Computed values

| crystal | case | functional | remark | only stable defect charge [e] |
|---|---|---|---|---|
| monoclinic Ga$_2$O$_3$ | complex of Ga-site Si and Ga-site Zr (SiGa–ZrGa) | HSE06 hybrid DFT | shallow levels aren't counted | 2 |